DFT results

With r2SCAN, we obtain for wurtzite AlP a unit cell volume (Z = 2) of 81.97 Å³.
Calculations on MoCoGa [F-43m] with r2SCAN yield a unit cell volume (12 atoms) of 173.9 Å³.